Simulation summary

K6Mn3Br14 (P3, no. 143) by r2SCAN+U+rVV10 => magnetic polarization J 0.20 T
double perovskite Ba2ScSbO6, Sn substitutional on Sb (Sn_Sb), 1 in 4 by r2SCAN (remark: doubtful) => substitution energy 1.68 eV
Ta2VSnSe8 (P3m1, no. 156) by optB86b-vdW+SOC => computed band gap Eg 0.00 eV
CdSnSbP (Cc, no. 9), C substitutional on P (C_P) by HSE06 => charge-state transition level (−1/0) referenced to the VBM 0.02 eV, charge-state transition level (−1/0) under the CBM 0.57 eV